DFT results

We ran r2SCAN on Mg3Ni2PtIn3 (P-62m) and found that its calculated band gap is 0.00 eV.